DFT results

r²SCAN run on CaNiAl4 (Cmcm) finished: unscreened plasma frequency = 5.23 eV, vF,rms = 7.85 ×10⁵ m/s, figure of merit ρ0λ = 14.8 ×10⁻¹⁶ Ω m², lowest free-carrier plasma energy = 3.84 eV, max. plasma freq. = 6.22 eV, resistivity scaling figure of merit ρλ for the best axis = 10.6 ×10⁻¹⁶ Ω m²
r²SCAN run on Zr₂GaAl₃ (R-3m) finished: unscreened plasma frequency = 1.83 eV, vF,rms = 3.50 ×10⁵ m/s, figure of merit ρ0λ = 56.7 ×10⁻¹⁶ Ω m²
r²SCAN run on Rb₂Cu(H₂P₂O₇)₂·2H₂O (P-1) finished: K0 = 19 GPa
optPBE-vdW run on Na₂OsCl₆ (R-3) finished: max. atomic spin moment ms = 1.454 μ_B